cubic NaMnH₃ (sodium manganese hydride) (Pm3̄m, no. 221) / a test of r²SCAN's magnetic order (no splitting calculated) / HSE06 mean altermagnetic band splitting: 0.000 eV
rhombohedral La₂FeAlO₆ (lanthanum iron aluminum oxide) (R3̄, no. 148) / a test of r²SCAN+U's magnetic order (no splitting calculated) / HSE06 mean altermagnetic band splitting: 0.000 eV
monoclinic MoBr₂Cl (C2/c, no. 15) / a study of an altermagnet's splitting in HSE06 (with r²SCAN's k-mesh correction) / HSE06 mean altermagnetic band splitting: 0.069 eV
Mn2SiO4 (I-42d) / a study of an altermagnet's splitting in HSE06 (with r²SCAN+U's k-mesh correction) (remark: from a coarse k-mesh) / HSE06 mean altermagnetic band splitting: 0.029 eV
trigonal Na₂VS₂F (P3̄m1, no. 164) / a test of r²SCAN's magnetic order (no splitting calculated) / HSE06 mean altermagnetic band splitting: 0.000 eV
double perovskite Sr₂InOsO₆ / a test of r²SCAN's magnetic order (no splitting calculated) / HSE06 mean altermagnetic band splitting: 0.000 eV
orthorhombic Co(OH)F (Pmn2₁, no. 31) / a study of an altermagnet's splitting in HSE06 (with r²SCAN+rVV10's k-mesh correction) / HSE06 mean altermagnetic band splitting: 0.028 eV
orthorhombic AgMnCl₃ (silver manganese chloride) (Cmc2₁, no. 36) / a study of an altermagnet's splitting in HSE06 (with r²SCAN+rVV10's k-mesh correction) (remark: from a coarse k-mesh) / HSE06 mean altermagnetic band splitting: 0.032 eV
orthorhombic Fe₂(PO₄)Cl (Fddd, no. 70) / a study of an altermagnet's splitting in HSE06 (with r²SCAN+U's k-mesh correction) / HSE06 mean altermagnetic band splitting: 0.229 eV
monoclinic CuNiO(PO₄) (C2/c, no. 15) / a study of an altermagnet's splitting in HSE06 (with r²SCAN's k-mesh correction) (remark: from a coarse k-mesh) / HSE06 mean altermagnetic band splitting: 0.048 eV
orthorhombic NaFeO₂ (sodium iron oxide) (Pna2₁, no. 33) / a study of an altermagnet's splitting in HSE06 (with r²SCAN+rVV10's k-mesh correction) (remark: from a coarse k-mesh) / HSE06 mean altermagnetic band splitting: 0.020 eV
cubic CoF₂ (cobalt fluoride) (Pa3̄, no. 205) / a study of an altermagnet's splitting in HSE06 (with r²SCAN+U's k-mesh correction) / HSE06 mean altermagnetic band splitting: 0.017 eV
monoclinic TlReCl₆ (thallium rhenium chloride) (C2/c, no. 15) / a test of r²SCAN+rVV10's magnetic order (no splitting calculated) / HSE06 mean altermagnetic band splitting: 0.000 eV
orthorhombic Rb₄ScCr₂F₁₂ (rubidium scandium chromium fluoride) (Imma, no. 74) / a test of r²SCAN+U's magnetic order (no splitting calculated) / HSE06 mean altermagnetic band splitting: 0.000 eV
tetragonal TiTcO₄ (titanium technetium oxide) (I4₁md, no. 109) / a study of an altermagnet's splitting in HSE06 (with r²SCAN+U's k-mesh correction) (remark: from a coarse k-mesh) / HSE06 mean altermagnetic band splitting: 0.157 eV
CoFeO(AsO4) (C2/c) / a study of an altermagnet's splitting in HSE06 (with r²SCAN's k-mesh correction) (remark: from a coarse k-mesh) / HSE06 mean altermagnetic band splitting: 0.068 eV
monoclinic KMoF₄ (potassium molybdenum fluoride) (C2/c, no. 15) / a study of an altermagnet's splitting in HSE06 (with r²SCAN's k-mesh correction) / HSE06 mean altermagnetic band splitting: 0.006 eV
CoMoO(PO4) (C2/c) / a study of an altermagnet's splitting in HSE06 (with r²SCAN+U's k-mesh correction) (remark: from a coarse k-mesh) / HSE06 mean altermagnetic band splitting: 0.138 eV
orthorhombic LiV₂F₅ (lithium vanadium fluoride) (Imm2, no. 44) / a test of r²SCAN+U's magnetic order (no splitting calculated) / HSE06 mean altermagnetic band splitting: 0.000 eV
tetragonal LiMn₂AgAs₂ (lithium manganese silver arsenide) (P4₂22, no. 93) / a study of an altermagnet's splitting in HSE06 (with r²SCAN's k-mesh correction) (remark: from a coarse k-mesh) / HSE06 mean altermagnetic band splitting: 0.066 eV
orthorhombic LiCuMnS₂ (lithium copper manganese sulfide) (Fdd2, no. 43) / a study of an altermagnet's splitting in HSE06 (with r²SCAN's k-mesh correction) / HSE06 mean altermagnetic band splitting: 0.077 eV